Simulation summary

* Cu2InAlTe4 [I-4]: strained cells' levels (r2SCAN, without spin-orbit coupling) valence-band deformation potential 1.9 eV
* LiZr2N3 [Cmcm]: strained cells' levels (r2SCAN, without spin-orbit coupling) valence-band deformation potential 2.7 eV
* Y4C3 [I-43d], temperature: 600, bands: hse06, carriers: holes, doping: 19: strained cells' levels (r2SCAN, without spin-orbit coupling) valence-band deformation potential 1.0 eV